DFT results

DFT-r2SCAN predicts that the calcium hafnium nitride CaHf2N3 (space group C2/m) has a unit cell volume of 295.9 Å³ and a number of atoms in the cell of 24. DFT-HSE06 predicts that intermetallic AgCuSn (space group P-6m2) has a volume of the conventional unit cell (Z = 1) of 55.87 Å³.